With r2SCAN with HSE06 band edges, we obtain for an interstitial H atom (H_i) in KNaS (Pnma) (in the growth limit that most favours this defect) a formation energy (EF = Eg/2) of 1.56 eV. With r2SCAN-L, we obtain for the Ca2Au2Al (100) surface (C2/c) (t_film = 14.8 Å) (remark: doubtful: it includes the strain energy of another functional's geometry) a surface energy σ of 0.64 J/m². Calculations on Na3Ag3CuCl8 (C2/m) with r2SCAN+U yield a nearest-neighbour Cu–Cl distance of 2.33 Å, a nearest-neighbour Ag–Cl distance of 2.70 Å and a nearest-neighbour Na–Cl distance of 2.74 Å. With r2SCAN+rVV10, we obtain for Hg2CdZn2Be3Te8 (P-4) a mass density of 6.30 g cm⁻³, an energy relative to competing phases of 16 meV/atom and a cohesive energy of 2.76 eV atom⁻¹. With DD-r2SCANH, we obtain for Mg2CdTeSe2 (P2_1) a computed bandgap of 3.46 eV. Calculations on NaLi2LaAs2 (P-3m1) with DFT-r2SCAN yield a hull distance of 0.0 meV/atom, a cohesive energy of 3.44 eV atom⁻¹ and a mass density of 4.37 g cm⁻³. Calculations on Sr3Y2UP6 (C2/m) (at 300 K) with r2SCAN+rVV10 yield a lattice heat conductivity of 8.8 W/mK, a kL (no isotope scattering) of 8.9 W/mK, a lattice thermal conductivity of a polycrystal with 100 nm grains of 4.7 W/mK, a phononic thermal diffusivity of 5.8 mm²/s, an isochoric volumetric heat capacity of 1.53 MJ/(m³ K) and an anharmonic linewidth/frequency (heat-capacity-weighted, %) of 0.68. Calculations on AgSbS (Pnma) with LAK (remark: doubtful: it includes the strain energy of another functional's geometry) yield a formation energy of -0.23 eV atom⁻¹. Calculations on an interstitial H atom next to a Li-on-Ga substitution (H_i–Li_Ga) in monoclinic Ga2O3 with DFT-HSE06 (remark: the host may rearrange around Li_Ga–H_i(+2)) yield a binding energy of the complex (positive = bound) for Li_Ga• + H_i• → (Li_Ga-H_i)•• of 0.42 eV. Calculations on ZnGaAlSe2TeS (P1) with DFT-PBEsol yield a computed bandgap of 1.42 eV. Calculations on Cd4SeS3 (R3m) with r2SCAN+rVV10 with HSE06 band edges yield a p-type limit of EF − EV of -0.21 eV and an n-type pinning energy below the conduction band minimum of -0.77 eV. Calculations on CuGaSiSe4 (I-4) with DFT-HSE06 yield a volume of 23.6 Å3/atom.